1. GaAl3N4 [P-4m2], uniaxial strain ∥ [001]: +1%: PET-OMAD-S (machine-learned potential) lowest q = 0 optical phonon frequency ν_opt (minus sign if imaginary) 174.8 cm⁻¹
2. Zn2SeTe [P3m1], biaxially strained by -1.5% in the (11-20) plane: PET-MAD-S 1.6 (machine-learned potential) lowest q = 0 optical phonon frequency ν_opt (minus sign if imaginary) 48.42 cm⁻¹
3. ScIn2GaN4 [R-3m]: PBEsol lowest q = 0 optical phonon frequency ν_opt (minus sign if imaginary) 88.93 cm⁻¹, direction-averaged lattice contribution to the thermal conductivity at 300 K 3.357 W m-1 K-1, κ_lat ⊥ c at 300 K 3.708 W m-1 K-1, c-axis κ_lat at 300 K 2.653 W m-1 K-1, orientation-averaged phonon thermal conductivity at 300 K for isotopically pure material 3.359 W m-1 K-1
4. KTaO3 [Pm-3m], +0.75% biaxial strain in the (001) plane: PBEsol lowest q = 0 optical phonon frequency ν_opt (minus sign if imaginary) -67.52 cm⁻¹
5. LaN2 [Fm-3m]: PET-MAD-S 1.6 (machine-learned potential) lowest q = 0 optical phonon frequency ν_opt (minus sign if imaginary) 296.9 cm⁻¹
6. LiHgN [F-43m]: LDA lowest q = 0 optical phonon frequency ν_opt (minus sign if imaginary) 147.3 cm⁻¹
7. MgCoO2 [P3m1]: CHGNet 0.3.0 (machine-learned potential) (remark: not the ground state) lowest q = 0 optical phonon frequency ν_opt (minus sign if imaginary) 73.83 cm⁻¹
8. SnSiO4 [Cmmm], -1% biaxial strain in the (010) plane: PBEsol lowest q = 0 optical phonon frequency ν_opt (minus sign if imaginary) 114.3 cm⁻¹